La3Pt3Bi4 (I-43d) | r2SCAN+rVV10 | cohesive energy: 5.15 eV/atom | states at Fermi level: 0.76 per eV per atom | unenhanced Sommerfeld coefficient: 18.0 mJ/(mol K²) | density: 11.6 g/cm³ | formation energy with spin-orbit coupling: -0.996 eV/atom
Y$_{6}$PdTe$_{2}$ (Pnma) | r2SCAN+rVV10 | cohesive energy: 4.88 eV/atom | states at Fermi level: 0.64 per eV per atom | unenhanced Sommerfeld coefficient: 13.50 mJ/(mol K²) | density: 5.86 g/cm³ | formation energy with spin-orbit coupling: -0.928 eV/atom
In$_{5}$Al (I4/mcm) | DFT (r2SCAN) | cohesive energy: 2.54 eV/atom | states at Fermi level: 0.44 per eV per atom | unenhanced Sommerfeld coefficient: 6.24 mJ/(mol K²) | density: 6.52 g/cm³
NbV5Ru6 (Cmmm) | DFT (r2SCAN) | cohesive energy: 5.92 eV/atom | states at Fermi level: 1.00 per eV per atom | unenhanced Sommerfeld coefficient: 28.4 mJ/(mol K²) | density: 9.50 g/cm³
Mg$_{3}$In$_{13}$ (P4/mmm) | DFT (r2SCAN) | cohesive energy: 2.32 eV/atom | states at Fermi level: 0.38 per eV per atom | unenhanced Sommerfeld coefficient: 14.2 mJ/(mol K²) | density: 6.55 g/cm³
MgIn$_{5}$ (C2/m) | DFT (r2SCAN) | cohesive energy: 2.32 eV/atom | states at Fermi level: 0.38 per eV per atom | unenhanced Sommerfeld coefficient: 5.40 mJ/(mol K²) | density: 6.60 g/cm³
Ta$_{3}$Pd$_{3}$Te$_{14}$ (P2$_{1}$/m) | r2SCAN+rVV10 | cohesive energy: 4.04 eV/atom | states at Fermi level: 0.34 per eV per atom | unenhanced Sommerfeld coefficient: 16.2 mJ/(mol K²) | density: 8.04 g/cm³ | formation energy with spin-orbit coupling: -0.366 eV/atom
Fe2CeP2 (I4/mmm) | DFT (r2SCAN) | cohesive energy: 4.89 eV/atom | states at Fermi level: 0.53 per eV per atom | unenhanced Sommerfeld coefficient: 6.30 mJ/(mol K²)
Hg (P6/mmm) | DFT (r2SCAN) | cohesive energy: 0.47 eV/atom | states at Fermi level: 0.15 per eV per atom | unenhanced Sommerfeld coefficient: 0.36 mJ/(mol K²) | density: 12.31 g/cm³ | formation energy with spin-orbit coupling: 0.027 eV/atom; vs expt.: Hg (hexagonal): density = 14.139 g/cm³ (234 K, solid at melting point); Hg (solid, R-3m): cohesive energy = 68 kJ/mol, or 0.705 eV per atom; Hg (α (trigonal), R-3m): Sommerfeld coefficient = 1.81 mJ/(mol K²)
In$_{4}$Ga$_{3}$Sn (Pc) | DFT (r2SCAN) | cohesive energy: 2.61 eV/atom | states at Fermi level: 0.42 per eV per atom | unenhanced Sommerfeld coefficient: 7.84 mJ/(mol K²) | density: 6.84 g/cm³ | formation energy with spin-orbit coupling: 0.063 eV/atom
CaLa$_{12}$Y$_{3}$ (P4/mmm) | DFT (r2SCAN) | cohesive energy: 3.86 eV/atom | states at Fermi level: 0.68 per eV per atom | unenhanced Sommerfeld coefficient: 25.6 mJ/(mol K²) | density: 5.35 g/cm³
CuIn$_{8}$ (I4/mmm) | DFT (r2SCAN) | cohesive energy: 2.48 eV/atom | states at Fermi level: 0.40 per eV per atom | unenhanced Sommerfeld coefficient: 8.46 mJ/(mol K²) | density: 7.51 g/cm³
Nb$_{6}$Mn$_{5}$Ru (Immm) | DFT (r2SCAN) | cohesive energy: 5.12 eV/atom | states at Fermi level: 0.32 per eV per atom | unenhanced Sommerfeld coefficient: 9.2 mJ/(mol K²) | density: 8.91 g/cm³
Mn$_{3}$Cu$_{4}$Ge$_{2}$ (P$\bar{6}$2m) | DFT (r2SCAN) | cohesive energy: 3.73 eV/atom | states at Fermi level: 0.24 per eV per atom | unenhanced Sommerfeld coefficient: 5.13 mJ/(mol K²) | density: 7.84 g/cm³
V$_{4}$AlSn (P4/mmm) | DFT (r2SCAN) | cohesive energy: 4.44 eV/atom | states at Fermi level: 0.93 per eV per atom | unenhanced Sommerfeld coefficient: 13.20 mJ/(mol K²) | density: 6.30 g/cm³ | formation energy with spin-orbit coupling: -0.182 eV/atom
In$_{3}$Sn$_{2}$ (R$\bar{3}$m) | DFT (r2SCAN) | cohesive energy: 2.64 eV/atom | states at Fermi level: 0.49 per eV per atom | unenhanced Sommerfeld coefficient: 5.80 mJ/(mol K²) | density: 7.21 g/cm³ | formation energy with spin-orbit coupling: 0.102 eV/atom
ZrP$_{5}$ (P2$_{1}$/m) | DFT (r2SCAN) | cohesive energy: 4.24 eV/atom | states at Fermi level: 0.24 per eV per atom | unenhanced Sommerfeld coefficient: 3.42 mJ/(mol K²) | density: 3.76 g/cm³
TaNb$_{2}$Mn$_{3}$ (P4/mmm) | DFT (r2SCAN) | cohesive energy: 5.11 eV/atom | states at Fermi level: 0.27 per eV per atom | unenhanced Sommerfeld coefficient: 3.84 mJ/(mol K²) | density: 10.38 g/cm³ | formation energy with spin-orbit coupling: -0.035 eV/atom
ZnIn$_{4}$Ga (I422) | DFT (r2SCAN) | cohesive energy: 2.27 eV/atom | states at Fermi level: 0.41 per eV per atom | unenhanced Sommerfeld coefficient: 5.76 mJ/(mol K²) | density: 7.15 g/cm³
BaIn11Ga (C2/m) | DFT (r2SCAN) | cohesive energy: 2.54 eV/atom | states at Fermi level: 0.44 per eV per atom | unenhanced Sommerfeld coefficient: 13.5 mJ/(mol K²) | density: 6.82 g/cm³
Nb$_{5}$Ir$_{4}$Zn (P4/mmm) | DFT (r2SCAN) | cohesive energy: 6.69 eV/atom | states at Fermi level: 0.79 per eV per atom | unenhanced Sommerfeld coefficient: 18.5 mJ/(mol K²) | density: 13.58 g/cm³ | formation energy with spin-orbit coupling: -0.479 eV/atom
ordered In$_{4.5}$Ga$_{0.5}$Bi (P4/mmm) | DFT (r2SCAN) | cohesive energy: 2.37 eV/atom | states at Fermi level: 0.40 per eV per atom | unenhanced Sommerfeld coefficient: 5.64 mJ/(mol K²) | density: 7.80 g/cm³ | formation energy with spin-orbit coupling: 0.051 eV/atom